r²SCAN+rVV10 with HSE06 band edges predicts that ScPO4(110) on top of 4H SiC(11-20) has a valence offset (film less substrate) of -3.82 eV and a conduction offset (film less substrate) of -0.26 eV.

HSE predicts that ZnGeAs2(110) on top of AlInAs2(112) [zincblende (110)], lattice match 2 (remark: not checked against measurements) has a valence offset (film less substrate) of 0.23 eV and a conduction offset (film less substrate) of -0.13 eV.

r²SCAN+rVV10 with HSE06 band edges predicts that La2Hf2O7(110) on top of ZnGeP2(110) has a valence offset (film less substrate) of -2.77 eV and a conduction offset (film less substrate) of 1.27 eV.

r²SCAN+rVV10 with HSE06 band edges gives Ag2BaSnSe4(001) on top of Si2CN4(100) a valence offset (film less substrate) of 2.39 eV and a conduction offset (film less substrate) of -2.51 eV.

r²SCAN+rVV10 with HSE06 band edges gives NaF(100) on top of CaS(100) a valence offset (film less substrate) of -4.22 eV and a conduction offset (film less substrate) of 1.22 eV.

r²SCAN+rVV10 with HSE06 band edges predicts that BeSe(110) on top of MoO3(100) has a valence offset (film less substrate) of 2.69 eV and a conduction offset (film less substrate) of 2.82 eV.

r²SCAN+rVV10 with HSE06 band edges gives K2PtS2(011) on top of Li3N(10-10) a valence offset (film less substrate) of -1.11 eV and a conduction offset (film less substrate) of -0.71 eV.

r²SCAN+rVV10 with HSE06 band edges gives Amm2 BaTiO3(100) on P63/mmc CaIn2P2(0001), fit 2 a valence offset (film less substrate) of -3.35 eV and a conduction offset (film less substrate) of -0.979 eV.

r²SCAN+rVV10 with HSE06 band edges gives P42/nmc ZrO2(100) on C2/c BiO2(100) a valence offset (film less substrate) of -0.205 eV and a conduction offset (film less substrate) of 3.18 eV.

r²SCAN+rVV10 with HSE06 band edges predicts that Rb2PtCl6(110) on top of Lu2Ti2O7(110) has a valence offset (film less substrate) of -0.606 eV and a conduction offset (film less substrate) of -1.86 eV.

r²SCAN+rVV10 with HSE06 band edges gives P63mc MgTe(11-20) on Cmcm La3TaO7(100) a valence offset (film less substrate) of 1.41 eV and a conduction offset (film less substrate) of -0.406 eV.

r²SCAN+rVV10 with HSE06 band edges predicts that cubic CdS(110) on top of SrN6(011) has a valence offset (film less substrate) of 0.63 eV and a conduction offset (film less substrate) of -2.18 eV.